Simulation summary

Crystal & Space group & Method & Result \\
\hline
NbGa$_{3}$ & I4/mmm, #139 & r²SCAN & plasma energy 2.1 eV; root mean square Fermi speed 0.41 ×10⁶ m/s; states of both spins at Fermi level 0.16 per eV per atom; electron phonon coupling lambda 0.11; transport electron phonon coupling 0.11; phonon energy below which half of the transport coupling lies 24 meV \\
SrRh2Ge2 & I4/mmm & r²SCAN & plasma energy 4.1 eV; root mean square Fermi speed 0.68 ×10⁶ m/s; coupling weighted logarithmic mean phonon energy 15 meV; coupling weighted root mean square phonon energy 18 meV; lambda times mean square phonon energy 71 meV²; phonon energy below which half of lambda lies 15 meV \\
D023 HfAl$_{3}$ & - & PBEsol with spin–orbit coupling & plasma energy 4.5 eV; root mean square Fermi speed 0.67 ×10⁶ m/s; coupling weighted logarithmic mean phonon energy 22 meV; coupling weighted root mean square phonon energy 27 meV; lambda times mean square phonon energy 160 meV²; phonon energy below which half of lambda lies 24 meV \\
TbAgSn & P6$_{3}$mc, #186 & r²SCAN & plasma energy (a) 2.1 eV; plasma energy (c) 1.3 eV \\